Calculated properties

Bi2Ag3Cs3 (P-6m2, #187) by LDA => unit cell volume 282.9 Å³, number of atoms in the cell 8